First-principles data

CaMg4S5 (space group C2/m); r²SCAN; energy separation ΔE to the next valence band 0.00 eV